Simulation summary

compound; symmetry; method; remark; mixing enthalpy with respect to P-3m1 Cs2PuCl6 and P-3m1 Cs2PuBr6 [meV per atom]
Cs2PuBrCl5; Cm; r2SCAN; doubtful: it includes the strain energy of another functional's geometry; 2.336